DFT results

Formula  Method  Remark  Result
I4/mmm BaO2(001) on Pm-3m SrTiO3(100)  r2SCAN+rVV10  -  work of separation W_sep 1.73 J m-2; shortest nearest-neighbor distance across the interface 2.02 angstrom; interface dipole potential -0.764 eV
F-43m InP(111)B on R-3m Bi2Se3(0001)  r2SCAN+rVV10  -  work of separation W_sep 0.382 J m-2; shortest nearest-neighbor distance across the interface 3.09 angstrom; interface dipole potential 0.0575 eV
film of body-centered cubic Li(110) on monoclinic Ti8Se3(001)  r2SCAN+rVV10  -  work of separation W_sep 1.64 J m-2; shortest nearest-neighbor distance across the interface 2.53 angstrom; contact potential -0.514 eV
film of tetragonal K2PdCl4(100) on rhombohedral Bi2Se3(0001)  r2SCAN+rVV10  -  work of separation W_sep 0.17 J m-2; shortest nearest-neighbor distance across the interface 3.40 angstrom; interface dipole potential -0.61 eV
film of cubic V3Ge(111) on cubic Yb(111)  r2SCAN+rVV10  -  work of separation W_sep 2.66 J m-2; shortest nearest-neighbor distance across the interface 2.85 angstrom
film of monoclinic MoO2(10-1) on trigonal Te(10-10)  r2SCAN+rVV10  this method failed a lab check: work of separation  work of separation W_sep 0.24 J m-2
Im-3m Mo(111) on Fd-3m TiW(111) [bcc (111)], fit 2  r2SCAN+rVV10  -  work of separation W_sep 7.40 J m-2; shortest nearest-neighbor distance across the interface 2.70 angstrom; contact potential -0.471 eV
P42/mnm ZnF2(110) on 4H SiC(10-10)  r2SCAN+rVV10  -  work of separation W_sep 2.65 J m-2; shortest nearest-neighbor distance across the interface 1.62 angstrom; interface dipole potential 0.539 eV
Nb(110) on spinel-type MgAl2O4(001)  r2SCAN+rVV10  this method failed a lab check: a work of adhesion's change between two substrates  work of separation W_sep 0.990 J m-2; work of adhesion W_ad (at most 2γ_metal) 0.987 J m-2; contact angle θ 127 °
film of chalcopyrite-type ZnSnSb2(100) on cubic CdTe(100), fit 2  r2SCAN+rVV10  -  ideal work of separation 1.07 J m-2; distance between the closest film and substrate atoms 2.69 angstrom
Pt(111) on ZrO2(100) (polar orthorhombic hafnia type)  r2SCAN+rVV10  this method failed a lab check: a work of adhesion's change between two substrates  work of separation W_sep 1.41 J m-2; work of adhesion W_ad (at most 2γ_metal) 1.41 J m-2; contact angle θ 109 °
film of cubic InP(100) on PuBr3-type DyCl3(001), fit 2  r2SCAN+rVV10  -  work of separation W_sep 0.181 J m-2; shortest nearest-neighbor distance across the interface 3.15 angstrom; interface dipole potential 0.386 eV